Simulation summary

Calculations on Mg2B in P-3m1 with HSE06 yield a cell volume V of 94.91 Å³ and a number of formula units Z of 2.

Calculations on SnNi5 in P-62m, hexagonal with PBEsol yield a unit cell volume (Z = 1) of 70.41 Å³.

With HSE06, we obtain for LaAgAuGa2 in P4/nmm, tetragonal a cell volume of 212.2 Å³ and a number of atoms in the cell of 10.

With LAK, we obtain for WNbMoAl in P4mm, tetragonal a cell volume V of 67.05 Å³, a number of atoms in the cell of 4 and a volume per atom of 16.76 Å³.